Calculated properties

According to DFT (r2SCAN), TiV2Ge2 (space group P4/mbm) has a cell volume per atom of 14.5 Å^3/atom. At the r²SCAN+rVV10 with HSE06 band edges level, the nickel self-interstitial (Ni(i)) in O1-nickel(IV) oxide (in equilibrium with the phases into which the crystal would decompose) shows a midgap formation energy of -0.07 eV. At the DFT (r2SCAN) level, NiPt3Zn (space group C2/m) shows a cell volume per atom of 14.1 Å^3/atom. At the r²SCAN with HSE06 band edges level, Mo on V's site in epsilon-Ag2V4O11 (space group C2/m) (site 4i at 0.15 0 0.15) (remark: further charges may be stable) shows a (+/0) level relative to the valence band maximum of 1.87 eV and a (+/0) level's depth below the conduction band minimum of 0.03 eV. According to r²SCAN+rVV10 with HSE06 band edges, monoclinic xenon tetrafluoride (10-2) grown on orthorhombic calcium zirconate (001) has a valence band discontinuity ΔEv (positive if higher in XeF4) of -1.89 eV and a conduction band discontinuity ΔEc (positive if higher in XeF4) of -2.88 eV. At the DFT (r2SCAN) level, KSr2TaO5 (space group Immm) shows a modulus of rigidity of 51.2 GPa, a Young's modulus of 132 GPa, a negative ratio of transverse to axial strain of 0.29, a ρ of 5.54 g/cm^3, an inverse volume compressibility of 103 GPa and a universal anisotropy of 1.2. According to DFT (r2SCAN), Zr3O (space group P6322) has a Zr-projected mean phonon frequency of 165 cm^-1 and an O-projected mean phonon frequency of 403 cm^-1. According to r²SCAN+rVV10, a cubic FeCo(110)/cubic SiC2N4(110) junction (remark: this method failed a lab check: work of separation) has a work per unit area to separate the interface into two free surfaces of 0.98 J/m^2. According to r²SCAN+rVV10, BaLaCuSeS2 (space group Cmcm) has an energy above hull (E_hull) of 27 meV/atom, a cohesion energy of 5.18 eV/atom and a ρ of 5.10 g/cm^3. At the DFT (r2SCAN) level, La6Mg5Sb (space group Cmmm) (remark: metallic, and in good metals electrons carry most of the heat) shows a Pugh's ductility index (B/G) of 1.87, a compressional wave velocity of 3.70 km/s, a transverse sound velocity of 2.07 km/s, a mean acoustic wave velocity of 2.30 km/s, a Debye temperature (ΘD) of 218 K and a theoretical minimum κL of 0.44 W/m-K. According to DFT (r2SCAN), LaPdSn2 (space group Cmcm) has a % change in a per 1% change in cell volume of 0.53, an axial strain εb (%) at a volume strain of 1% of 0.13 and a percent change in lattice parameter c per 1% change in volume of 0.34. At the DFT-PBEsol level, W2B3 (space group Cmcm) shows a calculated electronic band gap of 0.00 eV. At the DFT (r2SCAN) level, Sc2Pt2Ge3 (space group Cmcm) shows a product of resistivity and electron mean free path along the least favourable axis of 58.5 ×10⁻¹⁶ Ω m². According to r²SCAN+U shifted to the HSE06 gap, Ba3ZrV2O9 (space group C2) has a refractive index along the b axis at 589 nm of 2.30, a 589 nm refractive index for polarization 44° off the c-axis of 2.33 and a refractive index for 589 nm light polarised at an angle of 44° to the a-axis of 2.40. At the DFT (r2SCAN) level, Ba3Y2MoO9 (space group C2/c) shows a frequency of the highest polar LO mode of 737 cm^-1. At the r²SCAN+rVV10 level, Ca6PoSe5 (space group C2/m) shows a Po 6p orbital occupancy per atom of 5.4, a band center ε_6p − E_VBM of occupied Po states of -1.18 eV, a Se 4p orbital occupancy per atom of 5.4 and a band center ε_4p − E_VBM of occupied Se states of -1.88 eV.